| Compound | Symmetry | Case | Method | Remark | Result | observed |
|---|---|---|---|---|---|---|
| Tl2InSbCl6 | R3 | - | r2SCAN+rVV10 | - | me* (∥ ab) 1.8 m0; electron m* (∥ c) 0.84 m0 | - |
| (010) SnP4O11 surface | Cmce | Sn termination above 2 O, from the bulk band edges | r2SCAN meta-GGA | - | CBM depth below vacuum 2.04 eV | - |
| Ru contact on AlGaAs2(001) | - | - | r2SCAN with HSE06 band edges | this method failed a lab check: a barrier's change between two contacts on one III–V crystal; this method failed a lab check: a barrier's change between two nitrides or other such compounds on Si or Ge | n-type Schottky barrier 0.98 eV; p-type Schottky barrier 0.75 eV | - |
| SrAl4O7 | C2/c | - | r2SCAN meta-GGA | - | D_calc 3.25 g cm⁻³; energy relative to competing phases 13 meV/atom; atomization energy per atom 6.32 eV atom⁻¹ | SrAl4O7 (β, orthorhombic, Cmme): density 4.84 g/cm³ (single crystal, X-ray density, phase prepared at high pressure) |
| AcRePO | P4/nmm | - | r2SCAN meta-GGA | - | electric field gradient (EFG) Vzz at actinium nuclei -7.90 ×10²¹ V/m²; Ac quadrupolar asymmetry parameter ηQ 0.00; electric field gradient (EFG) Vzz at rhenium nuclei 24.0 ×10²¹ V/m²; Re quadrupolar asymmetry parameter ηQ 0.00; magnitude of the Re quadrupole coupling constant 1126 MHz; highest NQR transition frequency for Re 338 MHz | - |
| Ra2MnSi2O7 | P-42_1m | - | r2SCAN+U | - | energy above hull (E_hull) 0.0 meV/atom; D_calc 5.69 g cm⁻³; formation energy E_f calculated with spin–orbit coupling (SOC) -3.070 eV atom⁻¹ | - |
| K2BaZn3F12 | R-3m | - | HSE06 hybrid DFT | - | magnitude of the largest Zn magnetic moment within atomic spheres 0.21 μ_B; magnitude of the largest F magnetic moment within atomic spheres 0.16 μ_B | - |
| amorphous Sb30Si15Se55 | - | - | r2SCAN+rVV10 | a learned potential made the glass | mean Z*_Sb 1.74 e; mean Z*_Se -1.63 e; mean Z*_Si 2.49 e | - |
| Y6Al2O | Fm-3m | - | r2SCAN meta-GGA | - | average on-site force constant of Y 85 N/m; average on-site force constant of Al 56 N/m; average on-site force constant of O 102 N/m | - |
| (100) MoCo3 surface | Pmmn | film 8.0 angstroms in thickness | r2SCAN+rVV10 | doubtful | net spin moment 0.70 μ_B/atom | - |
| Ba2Y(CO3)2F3 | Pbcn | at a temperature of 600 K | r2SCAN meta-GGA | - | phonon frequency at which cumulative κ_lat reaches 50% of the total 41 cm^-1; phonon frequency at which cumulative κ_lat reaches 90% of the total 112 cm^-1 | - |
| MnZn2 | I4/mmm | - | r2SCAN meta-GGA | - | absorptive part of the interband relative permittivity at 0.5 eV 19; absorptive part of the interband relative permittivity at 0.75 eV 17; absorptive part of the interband relative permittivity at 1 eV 15; absorptive part of the interband relative permittivity at 1.25 eV 13; absorptive part of the interband relative permittivity at 1.5 eV 15; absorptive part of the interband relative permittivity at 2 eV 17 | - |